Computed values

Task: estimate the r²SCAN result for Pd₃Ag₂Zn (#65).
Answer: electrons per atom (filled shells, Pd 4d) 9.6, band centre from the Fermi level (filled shells, Pd 4d) -2.37 eV, electrons per atom (filled shells, Ag 4d) 9.8, band centre from the Fermi level (filled shells, Ag 4d) -4.30 eV, electrons per atom (filled shells, Zn 3d) 10 and band centre from the Fermi level (filled shells, Zn 3d) -7.03 eV

Task: estimate the r²SCAN result for Sc₂Zr₃Zn₃ (#71).
Answer: mean Bader basin volume (Sc) 14.5 Å³, mean Bader basin volume (Zr) 20.6 Å³ and mean Bader basin volume (Zn) 22.2 Å³

Task: estimate the GFN1-xTB (tight binding) result for In₃GaP₄ (#156).
Answer: lowest optical phonon at the zone centre (negative if imaginary) 40.17 cm⁻¹

Task: estimate the r²SCAN result for NaFe2Al2H12 (P-4m2).
Answer: volume 9 Å³ per atom

Q: What does r2SCAN+rVV10 shifted to the HSE06 gap give for Gd₂GeCl₂ (#164)?
A: The calculated onset above band gap is 0.36 eV, the onset of direct absorption at 10 per μm is 0.92 eV, the direct absorption at 589 nm is 21 per μm and the efficiency of an ideal solar cell 0.5 μm thick by direct absorption is 9.8 %.

Task: estimate the r2SCAN+rVV10 with HSE06 band edges result for Sn on S's site in 2H-WS2 (P63/mmc).
Answer: zero phonon line (electron capture at charge 0) 0.93 eV, relaxation energy (electron capture at charge 0) 0.16 eV, mean phonon energy (electron capture at charge 0) 21 meV, lower bound on the Huang Rhys factor (electron capture at charge 0) 7.4, classical barrier to nonradiative capture (electron capture at charge 0) 0.95 eV and emission peak if radiative (electron capture at charge 0) 0.77 eV

Q: What does PBEsol give for YMnIr₂Al (#119) (remark: not the ground state; without LO-TO splitting)?
A: The highest zone-center phonon frequency is 328 cm⁻¹.

Task: estimate the r²SCAN result for ScRu5Ga6 (Immm).
Answer: unscreened plasma energy of free electrons 3.61 eV, least unscreened plasma energy over polarisations 2.98 eV, lowest plasmon 19.47 eV, sunlight absorbed by an opaque piece 45 %, daylight through a 10 nm film 26 % and width of hyperbolic range 0.00 eV

Q: What does r²SCAN give for PdCuAu (#107)?
A: The states at the Fermi level per eV per atom of its element (Pd 4d) is 0.28, the states at the Fermi level per eV per atom of its element (Cu 3d) is 0.13 and the states at the Fermi level per eV per atom of its element (Au 5d) is 0.086.

Task: estimate the r2SCAN+rVV10 shifted to the HSE06 gap result for C₁₁H₉Cl₂NO₅ (#2).
Answer: refractive index at 589 nm (at 17° from a) 1.77, refractive index at 589 nm (at 8° from c) 1.98 and refractive index at 589 nm (nearly perpendicular to the ac plane) 2.39

Q: What does r²SCAN give for MnFe₃Al₄ (001) (#123)?
A: The surface energy is 2.3 J/m².

Q: What does r²SCAN give for VCrCo₂ (#123)?
A: The elastic constant (C11) is 363 GPa, the elastic constant (C12) is 85.6 GPa, the elastic constant (C13) is 154 GPa, the elastic constant (C33) is 290 GPa, the elastic constant (C44) is 151 GPa and the elastic constant (C66) is 63.0 GPa.